When Sr2GaGeP [P21/m] is calculated with r2SCANh, the cell volume (10 atoms) is 284.8 Å³.
When tetragonal Ta [P42/mnm] is calculated with EAM (force field), the cell volume is 547.4 Å³, the number of atoms in the cell is 30 and the volume per atom is 18.25 Å³.
When Ag4Mg2InGa [P4/mmm] is calculated with PET-OMat-S (machine-learned potential), the cell volume is 147.4 Å³ and the number of formula units Z is 1.
We ran DFT-r2SCAN on Zr3Pd4Si4 [Immm] and found that its cell volume is 355.1 Å³, its number of atoms in the cell is 22 and its volume per atom is 16.14 Å³.